Task: estimate the DFT-HSE06 result for C24H44N2O4 (No. 2).
Answer: calculated smallest direct band-gap energy Eg,dir 4.79 eV and calculated E_gap with SO coupling 4.77 eV

Task: estimate the DFT-HSE06 result for Br1 Ce1 Cl4 Li1 (No. 12).
Answer: calculated smallest direct band-gap energy Eg,dir 1.60 eV, calculated E_gap with SO coupling 1.47 eV and calculated smallest direct gap including spin–orbit coupling (SOC) 1.47 eV

Q: What does DFT-HSE06 give for MgInRhO4 (P4122)?
A: The calculated smallest direct band-gap energy Eg,dir is 2.88 eV and the calculated E_gap with SO coupling is 2.62 eV.

Task: estimate the r²SCAN+rVV10 result for Ag1 Br6 In1 Zr1 (No. 163).
Answer: calculated smallest direct band-gap energy Eg,dir 1.66 eV

Task: estimate the DFT-HSE06 result for Ba1 N3 Ni1 (No. 12).
Answer: calculated smallest direct band-gap energy Eg,dir 1.86 eV and calculated E_gap with SO coupling 1.67 eV

Q: What does DFT-HSE06 give for Br4 Cr1 Tl2 (No. 139)?
A: The calculated smallest direct band-gap energy Eg,dir is 1.28 eV.

Task: estimate the r²SCAN+rVV10 result for C7H12AgBrN2O7S (P-1).
Answer: calculated smallest direct band-gap energy Eg,dir 2.57 eV

Q: What does DFT-HSE06 give for Cr1 O4 Tm1 (No. 98) (remark: 4f levels left out)?
A: The calculated smallest direct band-gap energy Eg,dir is 2.33 eV.

Q: What does DFT-HSE06 give for Ba3 Cu2 Mg2 P4 (No. 164)?
A: The calculated smallest direct band-gap energy Eg,dir is 1.30 eV and the calculated E_gap with SO coupling is 0.70 eV.

Q: What does DFT-HSE06 give for Ba1 F8 Sc2 (No. 5)?
A: The calculated smallest direct band-gap energy Eg,dir is 8.89 eV and the calculated E_gap with SO coupling is 8.87 eV.

Task: estimate the DFT-HSE06 result for NaLiLa2Ti4O12 (P1).
Answer: calculated smallest direct band-gap energy Eg,dir 3.85 eV and calculated E_gap with SO coupling 3.85 eV

Q: What does DFT-HSE06 give for K1 S2 (No. 122)?
A: The calculated smallest direct band-gap energy Eg,dir is 3.15 eV and the calculated E_gap with SO coupling is 3.11 eV.